First-principles data

Task: estimate the r²SCAN+U+rVV10 result for MoTl2I6 (R-3).
Answer: electronic density of states N(EF) with SO coupling 0.69 per eV per atom

Task: estimate the r²SCAN+rVV10 result for AuSb2 (P-3m1).
Answer: electronic density of states N(EF) with SO coupling 0.47 per eV per atom

Task: estimate the r²SCAN result for AlHf2C MAX phase (P63/mmc).
Answer: electronic density of states N(EF) with SO coupling 0.27 per eV per atom and atomization energy per atom with SOC 6.59 eV atom⁻¹

Task: estimate the r²SCAN result for PaCeLi2Se4 (P2/m).
Answer: electronic density of states N(EF) with SO coupling 0.44 per eV per atom